First-principles data

triclinic Ca2AgIrO6 [P1] | r2SCAN shifted to the HSE06 gap | refractive index at 589 nm (along b) 2.98 | refractive index at 589 nm (at 9° from a) 3.47 | refractive index at 589 nm (nearly perpendicular to the ab plane) 3.98
orthorhombic antimony selenide [Pnma], H_i, at the allowed chemical potentials that minimize its formation energy | r2SCAN+rVV10 with HSE06 band edges | formation energy with Fermi level in mid gap 1.08 eV